formula; symmetry; system; functional; result
Sn(100)/ZnF2(110) stack; -; -; r2SCAN+rVV10 with HSE06 band edges; n-type barrier height 0.983 eV
Rh4BiSb12; Im-3; -; r2SCAN; "interband imaginary permittivity ε″ at 0.5 eV 11; interband imaginary permittivity ε″ at 0.75 eV 15; interband imaginary permittivity ε″ at 1 eV 27; interband imaginary permittivity ε″ at 1.25 eV 25; interband imaginary permittivity ε″ at 1.5 eV 21; interband imaginary permittivity ε″ at 2 eV 25"
Sc6Ag5Zn; Cmmm; -; r2SCAN; "reflectance at 450 nm 39 %; reflectance at 550 nm 34 %; reflectance at 633 nm 44 %; reflectance at 650 nm 46 %"
Zn6Sb3AsO12; Pc; -; r2SCAN; electron band mass 2.33 m_e
CaYNi2H6; Fm-3m; spin-orbit: if heavy; r2SCAN; "phonon-limited resistivity at 300 K along the most conductive direction (r2SCAN, with any spin-orbit correction) 10.76 μΩ cm; ρ_max/ρ_min over directions (r2SCAN, SOC-corrected where applicable) 1.00; ρph(77 K) from Ziman's formula (r2SCAN, with any SOC correction) 1.14 μΩ cm; r2SCAN phonon-limited temperature coefficient of resistivity α at 300 K with any correction for spin-orbit coupling 0.550 % per K; electron Drude lifetime τD at T = 300 K from r2SCAN, with spin–orbit correction if any 28.5 fs; ħω_p (r2SCAN, incl. any SOC correction) 3.99 eV"
Ra2LaOsO6; Fm-3m; +1% biaxial strain parallel to (001); r2SCAN; "strong-absorption onset (α = 10 μm⁻¹) 3.219 eV; spectral reflectance at 589 nm 17.04 %; 589 nm refractive index 2.406; absorption index k at 589 nm 0.001; 193 nm refractive index 2.803; absorption index k at 193 nm 1.033"
ZnCrTiS4; Imma; -; r2SCAN; "mean Zn Bader volume 13.3 Å³; mean Cr Bader volume 9.8 Å³; mean Ti Bader volume 9.5 Å³; mean S Bader volume 24.0 Å³"
EuCoGe3; I4mm; -; r2SCAN; "ρ 7.88 g/cm3; formation energy ΔEcp relative to the most competing phases -40 meV atom⁻¹; cohesion energy 4.16 eV per atom; total DOS at the Fermi energy 0.52 per eV per atom"
BaCuTiS3; Cmcm; -; r2SCAN + SOC; spin magnetization 0.09 T
Pb2CoTeO6; P-1; -; r2SCAN+U; "5s orbital population per Te atom (occupied states) 0.7; band center ε_5s − E_VBM of occupied Te states -9.91 eV; 5p orbital population per Te atom (occupied states) 1.2; band center ε_5p − E_VBM of occupied Te states -5.94 eV; 2p orbital population per O atom (occupied states) 5.0; band center ε_2p − E_VBM of occupied O states -2.73 eV"
Nb2Zr2CN3; R-3m; -; PET-MAD-S 1.6 (machine-learned potential); average volume per atom 11.7 Å^3/atom
PtCu7; Fm-3m; -; r2SCAN; "scattering efficiency of the strongest Raman line 0 ×10⁻⁹ per cm per sr; Raman scattering efficiency dS/dΩ summed over all modes 0 ×10⁻⁹ per cm per sr"